Computed values

| Crystal | Symmetry | Functional | Shortest Np–O distance [Å] | Shortest K–O distance [Å] | Shortest Sr–O distance [Å] |
|---|---|---|---|---|---|
| K2SrNp2O7 | I4/mmm | DFT (r2SCAN) | 1.96 | 2.65 | 2.85 |